First-principles data

At the DFT-HSE06 level, the (11-1) surface of Ba3IrO6 (C2/m) (ending in O over BaIrO2, from the bulk band edges) shows a surface electron affinity χ of 2.68 eV.
At the DFT-HSE06 level, TlNdTe2(10-110) surface (R-3m) (outermost layer Te, subsurface TlNd, from the bulk band edges) (remark: 4f levels left out) shows a surface electron affinity χ of 3.38 eV.
At the DFT-r2SCAN level, the (100) surface of PbCd4Te5 (Imm2) (4.6 Å film) shows a surface electron affinity χ of 3.35 eV.
According to HSEsol, K3In2Br5(110) surface (I4/mmm) (13.0 Å thick layer) has a surface electron affinity χ of 2.07 eV.